DFT results

orthorhombic RbCu2VS4 (space group Ama2, orthorhombic) by r2SCAN, harmonic => edge wavenumber ratio ν_high/ν_low for the first gap in the r2SCAN lattice vibration spectrum (1 in the absence of a gap) 1.06, DFT-r2SCAN zero point energy 39.4 meV per atom, r2SCAN vibrational entropy at 298 K 257.6 J/(mol K)
D019 YAl3 by r2SCAN, harmonic => edge wavenumber ratio ν_high/ν_low for the first gap in the r2SCAN lattice vibration spectrum (1 in the absence of a gap) 1.07, DFT-r2SCAN zero point energy 41.5 meV per atom, r2SCAN vibrational entropy at 298 K 104.4 J/(mol K)